DFT results

| formula | symmetry | theory | result |
|---|---|---|---|
| B2CS | I-42d | r²SCAN+rVV10 | unit cell volume (16 atoms) 140.6 Å³ |
| Sb2Ga2Al3As7 | R3m | PET-MAD-S 1.6 (machine-learned potential) | unit cell volume (hexagonal axes, 42 atoms) 1081 Å³; volume per atom 25.74 Å³ |